With r2SCAN meta-GGA, we obtain for Cu4Se5S (space group Pmmn) a states at the Fermi level per eV per atom of its element (Cu 3d) of 0.48, a states at the Fermi level per eV per atom of its element (Se 4p) of 0.70 and a states at the Fermi level per eV per atom of its element (S 3p) of 0.70.

With r2SCAN meta-GGA, we obtain for the (101) surface of ThPSe (space group P4/nmm) (ending in Se over P) a tensile surface stress averaged over directions of 1.4 N/m.